Computed values

- cubic titanium monoaluminide (space group Fd-3m, cubic): DFT (LDA) (remark: doubtful) volume of the unit cell (16 atoms) 244.6 Å³